Calculated properties

| compound | symmetry | functional | formation energy [eV/atom] |
|---|---|---|---|
| Sr4Fe3O10 | I4/mmm | r²SCAN | -2.39 |
| InLaPd | Pnma, #62 | r²SCAN | -0.87 |
| Al₃Fe₂Mn | P4/mmm, #123 | AM05 | -0.33 |
| Bi₂Mg₄NaSb | P4/mmm, #123 | PBEsol | -0.30 |